Calculated properties

In$_{3}$Ga$_{2}$P$_{2}$As$_{3}$ in #44, -1.2% biaxial strain in the (010) plane
functional: DFT-HSE06
lattice constant a: 4.072 Å
lattice constant b: 4.177 Å
lattice constant c: 29.02 Å
density: 5.186 g/cm³
mean distance to the nearest neighbour: 2.495 Å
shortest distance from P to its first shell of neighbours: 2.405 Å

Ti2B3 in C2/c, C substituting for B (site 3 of 3), 1 in 30
functional: DFT-r2SCAN
lattice constant a: 3.237 Å
lattice constant b: 18.96 Å
lattice constant c: 3.019 Å
mean distance from the doped site to its 2 nearest neighbours: 1.706 Å
change in volume per atom: -0.619 %

Ti$_{2}$VIr$_{2}$CoAl$_{2}$ in #115
functional: DFT-r2SCAN
lattice constant a: 4.292 Å
lattice constant c: 6.089 Å

triclinic Mo4ReS5Se5 in P1, As_{Se} (site 4 of 5), 1-in-10 replacement
functional: r²SCAN+D3(BJ)
lattice constant a: 3.248 Å
lattice constant b: 6.604 Å
lattice constant c: 14.02 Å
mean distance from the doped site to its 3 nearest neighbours: 2.550 Å
change in volume per atom: -0.242 %